* Pd₃Ni₈As₄ in Fm3̄m: r2SCAN bulk modulus B 192 GPa
* B₆P₂AsSb₃ in P3m1: PBEsol bulk modulus B 125 GPa
* CaMg2AsBi in P3m1: PET-MAD-S 1.6 (machine-learned potential) lowest optical-branch frequency at the BZ center (negative for an imaginary mode) 85.86 1/cm, isotropic average of the lattice thermal conductivity tensor at 300 K 2.937 W m⁻¹ K⁻¹, lattice thermal conductivity κ⊥ (normal to c) at 300 K 3.065 W m⁻¹ K⁻¹, lattice thermal conductivity in the c direction at 300 K 2.682 W m⁻¹ K⁻¹, average lattice thermal conductivity of the isotopically pure crystal at 300 K 2.951 W m⁻¹ K⁻¹
* Rh₅Mo₃ in Amm2: r2SCAN interband ε2 at 3 eV 32, interband ε2 at 5 eV 11
* MoLuO₄Br in P1̄: r2SCAN stiffness matrix element C24 5.6 GPa, stiffness matrix element C25 -3.2 GPa, stiffness matrix element C26 1.4 GPa, stiffness matrix element C34 3.1 GPa, stiffness matrix element C35 3.4 GPa, stiffness matrix element C36 1.6 GPa
* Al₃AuPdNiZr₃ in P6̄: r2SCAN CIELAB lightness 78, a* coordinate in CIELAB color space -1, CIELAB yellow-blue coordinate b* 2, C* 3
* AlInP₂(100) [zincblende (110)]/Ga₂AsP(100) [zincblende (110)] heterostructure: r2SCAN+rVV10 with dielectric-dependent hybrid r2SCAN band edges (remark: not checked against measurements) valence band offset Ev(film) − Ev(substrate) -0.46 eV, conduction band offset Ec(film) − Ec(substrate) 0.07 eV
* HoTbNCl₃ in C2/m: r2SCAN+rVV10 (remark: 4f levels left out) energy above the ground-state hull 4 meV atom⁻¹, ρ_calc 5.58 g cm⁻³
* Rh₅Co₄ in I4/mmm: r2SCAN hyperbolic spectral bandwidth Δ(ħω) 0.00 eV, average interband dielectric loss factor ε″ over the 800–2500 nm band 71
* PdBa₂Ge in P2₁/m: PBEsol mean atomic volume 30.7 Å^3/atom
* MnP₅O₁₅ in P2₁/m: r2SCAN+U+rVV10 hole effective mass mh* at 21° from [100] 18 m_e, effective hole mass 2° away from the [101] direction 32 m_e, hole mass along the b-axis 37 m_e
* C₃₄H₂₈Cl₄Cu₂N₂O₈ in P1̄: HSE06 magnitude of the largest Cu magnetic moment within atomic spheres 0.76 μ_B
* NaYS₂(0001) with a ZrPtGe(001) overlayer: r2SCAN+rVV10 (remark: this method failed a lab check: work of separation) work per unit area to separate the interface into two free surfaces 0.979 J/m^2
* Pu₃AgTl₄S₈ in R3̄m: r2SCAN+rVV10 magnetization M 0.81 μB/atom
* Pt₂NbTi₅ in P4̄m2: r2SCAN principal EFG component Vzz at the Nb site 16.8 ×10²¹ V/m², ηQ(Nb) 0.00, magnitude of e²qQ/h at the Nb site 130 MHz, highest-frequency Nb NQR line 21.7 MHz
* phosphorus heptasulfide (P₄S₇) in P2₁/c: r2SCAN+rVV10 number of 3p electrons per phosphorus atom in filled states 2.9, number of 3p electrons per sulfur atom in filled states 4.4, normalized first moment of the occupied S 3p projected density of states about the VBM -2.65 eV
* Zn8Se7S in F-43m, Zn vacancy, site 16e at 0.62 0.62 0.62: r2SCAN with HSE06 band edges emission FWHM at 300 K for electron capture in charge state -1 0.34 eV
* Sn₃GeSi₂ in C222: r2SCAN E_f 0.11 eV atom⁻¹
* YAgSi in P63mc: PBEsol lowest optical-branch frequency at the BZ center (negative for an imaginary mode) 91.78 1/cm
* OsK₃Rb₂O₆ in C2/m: r2SCAN mean Rb Bader volume 24.2 Å³, mean K Bader volume 20.3 Å³, mean Os Bader volume 9.8 Å³, mean O Bader volume 15.7 Å³
* RuAl(110) bonded to MgO(110): r2SCAN+rVV10 with HSE06 band edges Schottky barrier to the conduction band 2.82 eV
* NbCr₂TiO₈ in C222, using the TiV₂NbO₈ cell parameters: r2SCAN calculated bandgap energy 0.00 eV
* Zn₂RuY₃ in Cmmm: r2SCAN CIELAB lightness 74, a* coordinate in CIELAB color space -1, CIELAB yellow-blue coordinate b* 3, C* 3
* non-crystalline Si₄₀Te₃₈Sb₂₂: r2SCAN+rVV10 (remark: a learned potential made the glass) volumetric mass density 4.598 g cm⁻³, modulus of elasticity in tension 29.474 GPa, mean number of nearest neighbours 3.047, average bond length d_avg 2.582 Å, energy of formation 0.088 eV atom⁻¹
* Au₃Cu₅Te in P4/nmm: r2SCAN G 21 GPa, modulus of elasticity in tension 61 GPa
* NaOsOCl4 in C2/m: r2SCAN+rVV10 energy above the ground-state hull 0.0 meV atom⁻¹, atomization energy per atom 3.75 eV atom⁻¹, ρ_calc 4.23 g cm⁻³, E_form (SOC) -1.210 eV atom⁻¹
* ZnAu₃Ca₂ in Cm: r2SCAN mean Ca Bader volume 13.9 Å³, mean Au Bader volume 28.4 Å³, mean Zn Bader volume 17.3 Å³
* Pt₃ZrSc₂ in Cmmm: r2SCAN density of states at the Fermi energy 0.73 per eV per atom
* Na2Si7As6 in C2/m: r2SCAN+rVV10 ρ_calc 3.31 g cm⁻³, signed distance to the hull of all other phases (positive above) 18 meV atom⁻¹, atomization energy per atom 3.85 eV atom⁻¹
* PdNiMgF₆ in P4₂nm: r2SCAN+U root-mean-square displacement of Mg along one axis at 298 K 0.082 Å, root-mean-square displacement of Ni along one axis at 298 K 0.077 Å, root-mean-square displacement of Pd along one axis at 298 K 0.076 Å, root-mean-square displacement of F along one axis at 298 K 0.104 Å
* SnIn₂PtIr₂Y₃ in Amm2: r2SCAN calculated E_gap with SO coupling 0.00 eV
* AlTh₂H₄ in I4/mcm, electrons: r2SCAN + SOC (remark: The undoped crystal's own electrons and holes change the coefficient by 10 μV/K or more up to 10²¹ per cm³ at 300 K, up to 10²¹ at 600 K and up to 10²¹ at 900 K, and the second set's often at heavier doping and lower temperature too. Those values, of which some even have their sign reversed, hang on the overlap, and on giving electrons and holes the same relaxation time. r2SCAN can close a real gap. HSE06 gives these bands no gap) Seebeck coefficient S at T = 600 K and doping concentration 1e+18 cm⁻³ 6 uV/K, Seebeck coefficient S at T = 600 K and doping concentration 1e+19 cm⁻³ 6 uV/K, Seebeck coefficient S at T = 600 K and doping concentration 1e+20 cm⁻³ 6 uV/K, Seebeck coefficient S at T = 600 K and doping concentration 1e+21 cm⁻³ 4 uV/K